Simulation summary

Within DFT-r2SCAN, Sr2H3I (P-3m1) is found to have a computed band gap of 2.6 eV.
barium cadmium arsenide (Ba2CdAs2) (Cmc2_1) was studied in DFT-HSE06, where its computed band gap equals 1.1 eV.
Within GW (G0W0 from r2SCAN), In2Te2S (Imm2) is found to have a computed band gap of 2.0 eV.
KNa8V3O3S9 (Cc) was studied in DFT-HSE06, where its computed band gap equals 2.9 eV.